Simulation summary

Compound & Space group & Case & Functional & Result \\
\hline
LiNi$_{4}$O$_{5}$ & I4/m, no. 87 & - & PET-OMat, quasi-harmonic to first order, at constant pressure, on a structure that the potential relaxed and DFT didn't & constant-pressure heat capacity at 300 K from a machine-learning potential 214 J/(mol K) \\
NbAu$_{2}$ & P6/mmm, no. 191 & element: Au & PBEsol, harmonic & ratio of upper to lower edge frequency of the lowest phonon band gap (PBEsol, 1 if no gap) 1; phonon zero-point energy (ZPE) with the PBEsol functional 24.9 meV atom⁻¹; harmonic lattice entropy at 298 K from PBEsol phonons 114.6 J/(mol K); normalized first moment of the Au partial phonon DOS (PBEsol) 123 cm⁻¹; mean force constant of Au (PBEsol) 202 N/m; 1D u$_{rms}$ (Au, 0 K, PBEsol) 0.0293 Å \\
LiAuF4 & C2/c & element: Au & r2SCAN, harmonic & upper-to-lower edge frequency ratio of the lowest phonon band gap (r2SCAN, 1 if no gap) 1.2; r2SCAN zero-point vibrational energy 52.3 meV atom⁻¹; r2SCAN vibrational entropy at 298 K 157.8 J/(mol K); r2SCAN Au-projected mean phonon frequency ⟨ω⟩ 146 cm⁻¹; mean force constant of Au (r2SCAN) 582 N/m; r2SCAN rms vibrational amplitude of Au per Cartesian direction at 0 K 0.0347 Å \\
filled skutterudite LaOs$_{4}$P$_{12}$ & Im-3, no. 204 & element: La & PBEsol, harmonic, at constant volume & PBEsol harmonic phonon heat capacity C$_{V}$ at 298 K 359 J/(mol K) \\